Computed values

ZrCoIrGa (F-43m) was studied in r²SCAN, where its plasma frequency equals 3.17 eV, its rms Fermi velocity equals 4.41 ×10⁵ m/s and its resistivity times mean free path equals 23.1 ×10⁻¹⁶ Ω m².

Within r²SCAN, Gd2PuO6 (Immm) is found to have an energy above hull of 37 meV/atom, a cohesive energy of 6.46 eV/atom, a density of 9.40 g/cm³ and a formation energy with spin-orbit coupling of -3.356 eV/atom.

AuAlTe2 (P4_2/m) was studied in r²SCAN+rVV10, where its formation energy equals -0.28 eV per atom.

Within r²SCAN+rVV10, AsSe5 (Cm) is found to have a resistivity times mean free path along worst axis of 187 ×10⁻¹⁶ Ω m².